DFT results

KPrCr2O8 in P-3m1 by r²SCAN -> hole effective mass mh* in the (001) plane 2.8 m0